DFT results

With r²SCAN shifted to the HSE06 gap, we obtain for YGe2NbO8 in #119 an onset of direct absorption at 1 per μm of 4.77 eV, a calculated onset above band gap of 0.23 eV, an onset of direct absorption at 10 per μm of 4.93 eV, a direct absorption at 589 nm of 0.00 per μm and an efficiency of an ideal solar cell 0.5 μm thick by direct absorption of 0.0 %. With r²SCAN+rVV10 shifted to the HSE06 gap, we obtain for C5H5Br2N in #29 an onset of direct absorption at 1 per μm of 3.67 eV, a calculated onset above band gap of 0.09 eV, an onset of direct absorption at 10 per μm of 3.92 eV, a direct absorption at 589 nm of 0.00 per μm and an efficiency of an ideal solar cell 0.5 μm thick by direct absorption of 0.7 %. With r²SCAN+rVV10 shifted to the HSE06 gap, we obtain for C8H10O4 in P-1 an onset of direct absorption at 1 per μm of 5.53 eV, a calculated onset above band gap of 0.16 eV, an onset of direct absorption at 10 per μm of 6.62 eV, a direct absorption at 589 nm of 0.00 per μm and an efficiency of an ideal solar cell 0.5 μm thick by direct absorption of 0.0 %. With r²SCAN shifted to the HSE06 gap, we obtain for Cs2RbAsO4 in Imm2 an onset of direct absorption at 1 per μm of 5.49 eV, a calculated onset above band gap of 0.75 eV, an onset of direct absorption at 10 per μm of 6.28 eV, a direct absorption at 589 nm of 0.00 per μm and an efficiency of an ideal solar cell 0.5 μm thick by direct absorption of 0.0 %. Calculations on RbTlHgCl6 in #149 with r²SCAN+rVV10 shifted to the HSE06 gap yield an onset of direct absorption at 1 per μm of 3.67 eV, a calculated onset above band gap of 0.40 eV, an onset of direct absorption at 10 per μm of 4.19 eV, a direct absorption at 589 nm of 0.00 per μm and an efficiency of an ideal solar cell 0.5 μm thick by direct absorption of 0.7 %. With r²SCAN+U+rVV10 shifted to the HSE06 gap, we obtain for Tl2AgCrCl6 in #12 an onset of direct absorption at 1 per μm of 3.02 eV, a calculated onset above band gap of 0.05 eV, an onset of direct absorption at 10 per μm of 3.22 eV, a direct absorption at 589 nm of 0.00 per μm and an efficiency of an ideal solar cell 0.5 μm thick by direct absorption of 4.4 %. With r²SCAN+rVV10 shifted to the HSE06 gap, we obtain for C12H15Cl2CoN4O in #2 an onset of direct absorption at 1 per μm of 4.06 eV, a calculated onset above band gap of 0.01 eV, an onset of direct absorption at 10 per μm of 4.12 eV, a direct absorption at 589 nm of 0.00 per μm and an efficiency of an ideal solar cell 0.5 μm thick by direct absorption of 0.0 %. With r²SCAN shifted to the HSE06 gap, we obtain for zinc succinate in #5 an onset of direct absorption at 1 per μm of 7.09 eV, a calculated onset above band gap of 0.20 eV, an onset of direct absorption at 10 per μm of 7.17 eV, a direct absorption at 589 nm of 0.00 per μm and an efficiency of an ideal solar cell 0.5 μm thick by direct absorption of 0.0 %. With r²SCAN+U shifted to the HSE06 gap, we obtain for 1T-Li2NiO2 an onset of direct absorption at 1 per μm of 5.34 eV, a calculated onset above band gap of 0.16 eV, an onset of direct absorption at 10 per μm of 5.53 eV, a direct absorption at 589 nm of 0.00 per μm and an efficiency of an ideal solar cell 0.5 μm thick by direct absorption of 0.0 %. With r²SCAN+rVV10 shifted to the HSE06 gap, we obtain for C20H18N4O15P2V4 in #2 an onset of direct absorption at 1 per μm of 2.78 eV, a calculated onset above band gap of 0.00 eV, an onset of direct absorption at 10 per μm of 2.78 eV, a direct absorption at 589 nm of 0.00 per μm and an efficiency of an ideal solar cell 0.5 μm thick by direct absorption of 4.1 %. With r²SCAN shifted to the HSE06 gap, we obtain for LiAmW2O8 in #13 an onset of direct absorption at 1 per μm of 3.05 eV, a calculated onset above band gap of 0.13 eV, an onset of direct absorption at 10 per μm of 3.19 eV, a direct absorption at 589 nm of 0.00 per μm and an efficiency of an ideal solar cell 0.5 μm thick by direct absorption of 3.3 %. Calculations on RbCuCrF6 in C2 with r²SCAN+U shifted to the HSE06 gap yield an onset of direct absorption at 1 per μm of 4.86 eV, a calculated onset above band gap of 0.68 eV, an onset of direct absorption at 10 per μm of 5.54 eV, a direct absorption at 589 nm of 0.00 per μm and an efficiency of an ideal solar cell 0.5 μm thick by direct absorption of 0.0 %. With r²SCAN+rVV10 shifted to the HSE06 gap, we obtain for C10H14N2O2S in #2 an onset of direct absorption at 1 per μm of 4.83 eV, a calculated onset above band gap of 0.06 eV, an onset of direct absorption at 10 per μm of 4.97 eV, a direct absorption at 589 nm of 0.00 per μm and an efficiency of an ideal solar cell 0.5 μm thick by direct absorption of 0.0 %. Calculations on KSrUBr6 in #163 with r²SCAN+U shifted to the HSE06 gap yield an onset of direct absorption at 1 per μm of 3.28 eV, a calculated onset above band gap of 0.00 eV, an onset of direct absorption at 10 per μm of 3.55 eV, a direct absorption at 589 nm of 0.00 per μm and an efficiency of an ideal solar cell 0.5 μm thick by direct absorption of 2.0 %. Calculations on finnemanite (Pb5As3O9Cl) with r²SCAN shifted to the HSE06 gap yield an onset of direct absorption at 1 per μm of 3.80 eV, a calculated onset above band gap of 0.15 eV, an onset of direct absorption at 10 per μm of 4.28 eV, a direct absorption at 589 nm of 0.00 per μm and an efficiency of an ideal solar cell 0.5 μm thick by direct absorption of 0.3 %. Calculations on K2Cu3Zn(PO4)3F in P21/m with r²SCAN shifted to the HSE06 gap yield an onset of direct absorption at 1 per μm of 4.07 eV, a calculated onset above band gap of 0.03 eV, an onset of direct absorption at 10 per μm of 4.17 eV, a direct absorption at 589 nm of 0.00 per μm and an efficiency of an ideal solar cell 0.5 μm thick by direct absorption of 0.0 %.